First-principles data

DFT-PBEsol predicts that Mn4Fe2Pb3Ge3 in Pmma (2 + 2 superlattice) has an average bond length from Pb to its 6 closest atoms of 2.663 Å.